Computed values

## As1 Fr2 P2 [Fmmm]
DFT (r2SCAN) results
hole effective mass m_h* harmonically averaged over directions: 0.792 m0

## Ge1 Mg2 N4 Sn1 [Pmn21]
DFT-LDA results
hole effective mass m_h* harmonically averaged over directions: 1.255 m0